crystal & symmetry & functional & total magnetic moment per formula unit [μB] \\
\hline
ScZr₃Co₂ & Cmme, No. 67 & r2SCAN & 0.00 \\